Calculated properties

## monoclinic AuInS (gold indium sulfide) [No. 14], interstitial sulfur (S(i)), growth conditions most conducive to defect formation
r²SCAN with HSE06 band edges results
remark: further charges may be stable
ΔHf (EF = E_VBM + Eg/2): 1.72 eV

## marcasite-type RuSb2 [No. 58], electrons
r²SCAN with spin–orbit coupling results
remark: The undoped crystal's own electrons and holes change the coefficient by 10 μV/K or more up to 10¹⁹ per cm³ at 300 K, up to 10²⁰ at 600 K and up to 10²⁰ at 900 K, and the second set's often at heavier doping and lower temperature too. Those values, of which some even have their sign reversed, hang on the gap, and on giving electrons and holes the same relaxation time. HSE06 gives these bands a gap of 0.52 eV
S at carrier concentration 1e+18 cm⁻³ and T = 600 K: 72 uV/K
S at carrier concentration 1e+19 cm⁻³ and T = 600 K: -17 uV/K
S at carrier concentration 1e+20 cm⁻³ and T = 600 K: -213 uV/K
S at carrier concentration 1e+21 cm⁻³ and T = 600 K: -91 uV/K

## a-Si–K–B–O (24.2 at.% Si, 11.1 at.% K, 4.4 at.% B and 60.4 at.% O)
r²SCAN with HSE06's shift results
remark: a learned potential made the glass
calculated Tauc gap: 6.382 eV
real part of the refractive index at 633 nm: 1.473

## rhombohedral CoPd2PtTe6 (cobalt palladium platinum telluride) [No. 148], pressure: 1.5 GPa
PBEsol+DMFT results
largest persistent d-electron local moment in the paramagnet: 0.177 Bohr magnetons
largest instantaneous d-shell magnetic moment: 1.360 Bohr magnetons
ratio of the quasiparticle effective mass to the band mass: 1.117

## trigonal LaGeTaO6 [No. 163]
DFT-PBEsol results
remark: without LO-TO splitting
highest optical phonon frequency at Γ: 742 1/cm

## hexagonal intermetallic La3Rh2IrSn3 [No. 189]
DFT (r2SCAN) results
bulk modulus B: 103 GPa

## FeScTeO6 [P42nm], at 300 K
r²SCAN+U results
κL ∥ a (within one 100 nm grain): 8.6 W/(m·K)
grain-interior phonon thermal conductivity parallel to b at 100 nm grain size: 8.6 W/(m·K)
intragrain lattice thermal conductivity along c for a grain size of 100 nm: 8.0 W/(m·K)

## BiCu7O12 [Im-3]
DFT (r2SCAN) results
volume: 9.6 A^3/atom

## Y3IrIn5 [P-62m]
DFT (r2SCAN) results
ΔHf: -0.70 eV per atom

## orthorhombic intermetallic Ca2Pd2Sn [No. 43]
DFT (r2SCAN) results
unscreened intraband plasma energy: 1.72 eV
minimum unscreened ħω_p over polarizations: 0.99 eV
lowest volume plasmon energy Ep: 10.47 eV
LSPR quality factor −ε′/ε″ (λ = 633 nm): 0.47
solar absorptance αs (opaque): 40 %
fraction of daylight transmitted by a 10-nm-thick film: 35 %

## a-Ta2O5, silicon substitutional on tantalum (SiTa)
hybrid DFT (HSE06) results
remark: this method missed its lab check; a learned potential made the glass; only 3 of 6 sites gave a value
standard deviation of the vertical 0 → -1 trap level above the valence band edge, taken over sites: 0.27 eV
standard deviation of the vertical -3 → -2 trap level above the valence band edge, taken over sites: 0.41 eV

## tetragonal Mn2ScS4 (manganese scandium sulfide) [No. 76]
hybrid DFT (HSE06) results
calculated direct band gap: 1.30 eV

## monoclinic Ba2MgReN4 (barium magnesium rhenium nitride) [No. 11]
hybrid DFT (HSE06) results
calculated band gap Eg: 0.00 eV

## triclinic Nb2Te9 (niobium telluride) [No. 2]
r²SCAN+rVV10 results
K/μ: 1.90
longitudinal elastic wave velocity (vl): 2.29 km/s
transverse sound velocity: 1.27 km/s
mean acoustic wave velocity: 1.42 km/s
θD: 132 K
amorphous limit of the lattice thermal conductivity: 0.26 W/(m·K)

## orthorhombic Hf2ZrCu4Ge4 (hafnium zirconium copper germanide) [No. 71]
DFT (r2SCAN) results
free-carrier plasma frequency: 3.60 eV
√⟨v_F²⟩: 4.41 ×10⁵ m/s
ρ0λ product: 18.2 ×10⁻¹⁶ Ω m²
lowest plasma frequency ωp: 3.32 eV
largest principal value of ωp: 4.01 eV
resistivity × MFP along the best axis: 14.8 ×10⁻¹⁶ Ω m²

## amorphous Si73Al27 oxide
r²SCAN+rVV10 results
remark: a learned potential made the glass; this method failed its lab check; its conductivities tend to be low
Allen-Feldman thermal conductivity at 100 K: 0.458 W/(m·K)
Allen-Feldman thermal conductivity at 150 K: 0.648 W/(m·K)
Allen-Feldman thermal conductivity at 200 K: 0.783 W/(m·K)
Allen-Feldman thermal conductivity at 250 K: 0.881 W/(m·K)
Allen-Feldman thermal conductivity at 400 K: 1.06 W/(m·K)
Allen-Feldman thermal conductivity at 500 K: 1.12 W/(m·K)